Computed values

Compound & Space group & Method & Remark & Unit cell volume [Å³] & Number of formula units Z \\
\hline
IrMn$_{8}$ & I4/mmm & HSEsol & not the ground state; doubtful & 188.2 & 2 \\